First-principles data

Q: What does r2SCAN+rVV10 give for C14H12N2NiO2 in P21/c?
A: The N–H nearest-neighbor distance is 1.02 angstrom, the H–C nearest-neighbor distance is 1.08 angstrom, the C–O nearest-neighbor distance is 1.30 angstrom, the shortest C–C bond length is 1.38 angstrom and the N–Ni nearest-neighbor distance is 1.82 angstrom.